Simulation summary

r2SCAN with HSE06 band edges predicts that a Li-for-Sr substitution in SrBe3O4 (No. 190) (in the growth that favours it most) (remark: further charges may be stable) has a ΔEf(q = +1) with the Fermi energy at the VBM of 2.64 eV, a ΔEf(q = 0) with the Fermi energy at the VBM of 2.20 eV and a ΔEf(q = -1) with the Fermi energy at the VBM of 3.82 eV.
r2SCAN with HSE06 band edges gives antisite In on the P sublattice in Ca3InP3 (No. 62) (site 4c at 0.05 0.25 0.37, in the growth that favours it most) a ΔEf(q = -2) with the Fermi energy at the VBM of 4.20 eV.
r2SCAN with HSE06 band edges predicts that a Cl-for-O substitution in Bi3Al5O12 (No. 230) (in the growth that favours it most) has a ΔEf(q = +1) with the Fermi energy at the VBM of 1.42 eV and a ΔEf(q = -1) with the Fermi energy at the VBM of 8.56 eV.
r2SCAN with HSE06 band edges gives a vacancy on the O sublattice in antipolar orthorhombic hafnium dioxide (site 8c at 0.0 0.02 0.74, in the growth that favours it most) (remark: further charges may be stable) a ΔEf(q = +2) with the Fermi energy at the VBM of -6.74 eV, a ΔEf(q = +1) with the Fermi energy at the VBM of -2.96 eV, a ΔEf(q = 0) with the Fermi energy at the VBM of 0.94 eV, a ΔEf(q = -1) with the Fermi energy at the VBM of 6.33 eV and a ΔEf(q = -2) with the Fermi energy at the VBM of 11.99 eV.
r2SCAN+rVV10 with HSE06 band edges gives a vacancy on the Cs sublattice in caesium peroxide (No. 71) (in the growth that favours it most) (remark: further charges may be stable) a ΔEf(q = 0) with the Fermi energy at the VBM of 0.75 eV and a ΔEf(q = -1) with the Fermi energy at the VBM of 2.03 eV.
r2SCAN with HSE06 band edges gives antisite Se on the S sublattice in SrCuScSe2S (No. 63) (in the growth that favours it most) a ΔEf(q = 0) with the Fermi energy at the VBM of 0.02 eV.
r2SCAN+rVV10 with HSE06 band edges gives Zr on Sc's site in ScVTe2O8 (P21/c) (in the growth that favours it most) (remark: further charges may be stable) a ΔEf(q = +1) with the Fermi energy at the VBM of -2.17 eV and a ΔEf(q = 0) with the Fermi energy at the VBM of 1.02 eV.
r2SCAN with HSE06 band edges predicts that Fe vacancy in Fe3Al2Si3 (P-1) (site 2i at 0.36 0.03 0.23, in the growth that favours it most) has a ΔEf(q = -2) with the Fermi energy at the VBM of 2.12 eV.
r2SCAN with HSE06 band edges gives a Ga-for-Ge substitution in Ge7Si25 (No. 1) (site 1a at 1.0 0.99 0.25, in the growth that favours it most) a ΔEf(q = 0) with the Fermi energy at the VBM of 0.78 eV and a ΔEf(q = -1) with the Fermi energy at the VBM of 0.81 eV.
r2SCAN+rVV10 with HSE06 band edges gives antisite B on the N sublattice in hexagonal boron nitride (in the growth that favours it most) a ΔEf(q = +1) with the Fermi energy at the VBM of 3.37 eV, a ΔEf(q = 0) with the Fermi energy at the VBM of 4.65 eV, a ΔEf(q = -1) with the Fermi energy at the VBM of 7.92 eV and a ΔEf(q = -2) with the Fermi energy at the VBM of 12.33 eV.
r2SCAN with HSE06 band edges gives a native N interstitial in alpha-strontium carbodiimide (No. 62) (in the growth that favours it most) a ΔEf(q = +1) with the Fermi energy at the VBM of 2.26 eV, a ΔEf(q = 0) with the Fermi energy at the VBM of 4.23 eV, a ΔEf(q = -1) with the Fermi energy at the VBM of 6.89 eV, a ΔEf(q = -2) with the Fermi energy at the VBM of 10.24 eV and a ΔEf(q = -3) with the Fermi energy at the VBM of 14.70 eV.
r2SCAN+rVV10 with HSE06 band edges gives a Pr-for-Y substitution in Sr2YAlTe5 (No. 36) (in the growth that favours it most) a ΔEf(q = 0) with the Fermi energy at the VBM of 0.28 eV.